nickel indium telluride (NiIn$_{2}$Te$_{4}$) in R$\bar{3}$m
functional: r2SCAN+rVV10, by a search for non-collinear orders
net magnetic moment (non-collinear calculation): 0.00 μB per formula unit

titanium vanadium oxide (TiV$_{3}$O$_{8}$) in P1
functional: r2SCAN+U, by a search for non-collinear orders
net magnetic moment (non-collinear calculation): 3.00 μB per formula unit

iron molybdenum oxide (Fe$_{2}$MoO$_{6}$) in R3m
functional: r2SCAN, by a search for non-collinear orders
net magnetic moment (non-collinear calculation): 0.00 μB per formula unit